Formula  Symmetry  Case  Functional  Remark  Result
TiZrHf2O8  P-42m, tetragonal  under biaxial strain of +1% in the (001) plane, other dimensions fixed  r2SCAN meta-GGA  doubtful  reciprocal of the direction-averaged inverse hole effective mass 2.702 m₀
Al2NiPt  I-4m2, tetragonal  -  SCAN  doubtful: it includes the strain energy of another functional's geometry  energy relative to the Fm-3m phase 74.03 meV per atom
InRu6La12  Im-3, cubic  -  r2SCAN meta-GGA  -  ΔH_f -0.29 eV/atom
Cs4HClBr2  P2/m, monoclinic  -  r2SCAN meta-GGA  -  incompressibility 11 GPa
interface between Ag3Sb and β-Ga2O3 (100)  -  -  r²SCAN with HSE06 band edges  this method failed its lab check  n-type SBH 0.66 eV; p-type SBH 3.53 eV
FeIr2Zn  P4/mmm  -  DFT (PBEsol)  not the ground state  v_L (polycrystal) 4.936 km s⁻¹; shear sound speed (polycrystalline) 2.609 km s⁻¹; Θ_D (elastic) 368.9 K
IrAs3  Im-3, cubic  (310) slab, As-terminated, with 2 As and 2 As beneath, from the bulk band edges  HSE06 hybrid DFT  -  valence band maximum below the vacuum level 4.63 eV
BaCa2Si3O9  P-1  holes  HSE06 + spin-orbit coupling  -  Seebeck coefficient at 600 K and a carrier concentration of 1e+18 cm⁻³ 740 μV/K; Seebeck coefficient at 600 K and a carrier concentration of 1e+19 cm⁻³ 541 μV/K; Seebeck coefficient at 600 K and a carrier concentration of 1e+20 cm⁻³ 341 μV/K; Seebeck coefficient at 600 K and a carrier concentration of 1e+21 cm⁻³ 127 μV/K
Ga7AlO12  P-1  Ga on Al's site, in the growth that favours it most  r²SCAN with HSE06 band edges  -  defect formation energy E^f for a mid-gap Fermi level 0.11 eV
RuZnLaBaO6  P1, triclinic  -  HSE06 hybrid DFT  -  calculated E_gap 2.65 eV
Ti2K2O5  C2/m, monoclinic  -  r2SCAN meta-GGA  -  volumetric mass density 3.01 g/cc; signed distance to the hull of all other phases (positive above) 0 meV per atom; E_coh per atom 5.72 eV/atom
La2GeBrCl  P3m1, trigonal  -  r²SCAN + spin-orbit coupling  -  valence-band spin splitting 0.00 meV; spin-splitting energy ΔE (CB) 0.00 meV; conduction-band spin-splitting coefficient α 0.06 eV Å
FeNp2N3  Immm  -  r2SCAN meta-GGA  -  N(E_F) 0.60 per eV per atom
In3Te4  R-3m, rhombohedral  -0.5% biaxial strain parallel to (0001)  r²SCAN+D3(BJ)  -  wavenumber of the lowest-lying optical phonon at the Brillouin zone centre (negative if imaginary) 20.20 1/cm
Ca3Al2Si3O12  Ia-3d  -  r²SCAN shifted to the HSE06 gap  -  photon energy at which the direct absorption coefficient reaches 10 μm⁻¹ 8.43 eV; direct-transition absorption coefficient α(589 nm) 0.00 per μm; η_max of an ideal 0.5 μm thick solar cell (direct transitions only) 0.0 %
K5DyO4  Pmmn  -  HSE06 hybrid DFT  -  ΔH_f -1.72 eV/atom
PtMgSr3O6  R-3c, rhombohedral  F incorporated on the O sublattice, at the allowed chemical potentials that minimize its formation energy  r²SCAN with HSE06 band edges  -  ΔE_f(q = +1) with the Fermi energy at the VBM -0.17 eV; ΔE_f(q = 0) with the Fermi energy at the VBM 2.02 eV; ΔE_f(q = -1) with the Fermi energy at the VBM 4.60 eV
Ta3Si2  P4/mbm, tetragonal  -  r2SCAN meta-GGA  -  product of resistivity and electron mean free path along the least favourable axis 22.6 ×10⁻¹⁶ Ω m²
In2NiLa  Cmcm, orthorhombic  -  r2SCAN meta-GGA  -  imaginary part of the interband dielectric function at 0.5 eV 49; imaginary part of the interband dielectric function at 0.75 eV 33; imaginary part of the interband dielectric function at 1 eV 33; imaginary part of the interband dielectric function at 1.25 eV 30; imaginary part of the interband dielectric function at 1.5 eV 26; imaginary part of the interband dielectric function at 2 eV 20
Cs2YbCl4  I4/mmm  (100) surface, 10.6 Å film  r2SCAN meta-GGA  -  CBM depth below vacuum 0.93 eV
PS5Cl  P1, triclinic  -  r²SCAN+rVV10  -  V/N 26.2 Å³ per atom
Pd2Sc3Y  Pmc21, orthorhombic  -  r2SCAN meta-GGA  -  V_zz(Y) 1.04 ×10²¹ V/m²; EFG asymmetry (Y) 0.21
Sn4Cu2Pt  R-3m, rhombohedral  -  r2SCAN meta-GGA  -  Pt 5d PDOS at E_F (states/eV/Pt atom) 0.25; Cu 3d PDOS at E_F (states/eV/Cu atom) 0.12; Sn 5s PDOS at E_F (states/eV/Sn atom) 0.085; Sn 5p PDOS at E_F (states/eV/Sn atom) 0.36
PdRh5La8  I-4, tetragonal  -  r2SCAN meta-GGA  -  plasma energy ħω_p 2.43 eV; v_F,rms 3.25 ×10⁵ m/s; resistivity–mean free path product (ρλ) 28.6 ×10⁻¹⁶ Ω m²; ħω_p,min 2.38 eV; Drude plasma energy (maximum over directions) 2.46 eV; ρ_0λ along the best axis 28.3 ×10⁻¹⁶ Ω m²
Rb2NpRu3O12  P2  -  HSE06 hybrid DFT  -  calculated minimum direct band gap 1.45 eV
Sn2Pt2ZrHf  Pm, monoclinic  -  r2SCAN meta-GGA  -  mean Bader effective charge Q_B of Hf 1.81 e; mean Bader effective charge Q_B of Zr 1.75 e; mean Bader effective charge Q_B of Pt -1.96 e; mean Bader effective charge Q_B of Sn 0.18 e
CoCu3Rb2F12  C2/m, monoclinic  -  r²SCAN+U  -  total magnetic moment per atom 0.11 μB/atom
Ba3Sr4B3O9F5  P63mc, hexagonal  -  r2SCAN meta-GGA  has imaginary modes; without LO-TO splitting  highest optical phonon frequency at Γ 1306 1/cm
In6La11Ge4  I4/mmm, tetragonal  -  r2SCAN meta-GGA  -  volume scaling exponent of the magnetic moment -7.23; hydrostatic bulk modulus 52.3 GPa
Pt2IrRh2Ni2  C2/m, monoclinic  -  r2SCAN meta-GGA  -  total magnetic moment per atom 0.59 μB/atom
Ga4CdSrO8  Imm2, orthorhombic  -  HSE06 hybrid DFT  -  calculated E_gap 3.95 eV
ZnEuKTe3  Cmcm, orthorhombic  -  r²SCAN+rVV10  -  N(E_F) 0.54 per eV per atom